Simulation summary

Compound & Space group & Theory & Remark & Result \\
\hline
monoclinic GeSi$_4$ & No. 12 & r2SCAN & - & cell volume V (20 atoms) 412.2 Å³; volume per atom 20.61 Å³ \\
orthorhombic Fe$_4$GaAlSn$_2$ & No. 47 & MACE-MPA-0 (machine-learned potential) & doubtful: it relaxed to a cell whose proportions differ from the given one's by over 8% & cell volume 113.5 Å³; number of atoms in the cell 8; volume per atom 14.19 Å³ \\
Rh2PtInB & P4/mmm & r2SCAN & - & unit-cell volume 71.14 Å³; number of formula units Z 1 \\
triclinic Li$_2$TaO$_3$ & No. 2 & r2SCAN & - & unit cell volume (48 atoms) 452.6 Å³ \\
AuGaSn & F-43m & WC & - & volume of the unit cell (Z = 4) 269.0 Å³; volume per atom 22.42 Å³ \\
hexagonal Cu$_6$GaGe & No. 187 & r2SCAN & - & unit-cell volume 98.08 Å³; number of atoms in the cell 8 \\
K4Mg4As2BiSb & I4mm & PET-MAD-S 1.6 (machine-learned potential) & - & conventional cell volume 708.4 Å³; number of atoms in the cell 24 \\
orthorhombic Ca$_2$Ni$_4$Al$_3$Ga & No. 21 & MACE-MPA-0 (machine-learned potential) & - & volume of the conventional unit cell 337.4 Å³; number of formula units Z 2 \\
rhombohedral In$_2$Al$_3$P$_2$As$_3$ & No. 160 & GFN1-xTB (tight binding) & - & conventional cell volume (hexagonal axes) 700.3 Å³; number of formula units Z 3; volume per atom 23.34 Å³ \\
orthorhombic LiTi$_2$N$_3$ & No. 63 & r2SCAN & - & cell volume V (Z = 4) 266.9 Å³; volume per atom 11.12 Å³ \\
W5Te8 & C2/m & r2SCAN & - & unit cell volume 627.1 Å³; number of atoms in the cell 26; volume per atom 24.12 Å³ \\
trigonal CsLuW$_2$O$_8$ & No. 164 & r2SCAN & - & conventional cell volume (12 atoms) 252.4 Å³; volume per atom 21.03 Å³ \\
triclinic Cd(N$_2$H$_5$)$_2$(SO$_4$)$_2$ & No. 2 & r2SCAN+rVV10 & - & unit cell volume 222.8 Å³; number of formula units Z 1 \\
orthorhombic Ta$_3$Nb$_3$Pt$_2$ & No. 25 & TM & - & cell volume 136.5 Å³; number of atoms in the cell 8 \\
diamond cubic Si & - & optB88-vdW & - & unit cell volume (8 atoms) 163.0 Å³; volume per atom 20.38 Å³ \\
MgLa2GaN & P4/mmm & r2SCAN+D3(BJ)-ATM+SOC & - & volume of the unit cell (5 atoms) 112.5 Å³ \\
tetragonal V$_5$CoGe$_2$ & No. 115 & MACE-MPA-0 (machine-learned potential) & - & conventional cell volume (Z = 1) 102.7 Å³ \\
orthorhombic Y$_3$Pd$_4$Ga$_7$ & No. 71 & r2SCAN & - & unit-cell volume 503.7 Å³; number of atoms in the cell 28; volume per atom 17.99 Å³ \\
Zr2WCrMo2 & C2/m & r2SCAN & - & volume of the unit cell 210.3 Å³; number of formula units Z 2 \\
tetragonal TiZnSb & No. 129 & r2SCAN & - & unit-cell volume 116.2 Å³; number of atoms in the cell 6 \\
monoclinic Al$_4$PAs$_2$Sb & No. 8 & PBE & - & volume of the unit cell 389.2 Å³; number of formula units Z 2 \\
cubic Pt & No. 225 & SCAN & - & unit-cell volume 59.14 Å³; number of atoms in the cell 4 \\
rhombohedral SrCO$_3$ & No. 160 & PBEsol & - & volume of the unit cell (hexagonal axes, 15 atoms) 189.8 Å³ \\
orthorhombic TiTaO$_3$F$_3$ & No. 62 & r2SCAN+rVV10 & - & volume of the unit cell (Z = 4) 459.2 Å³ \\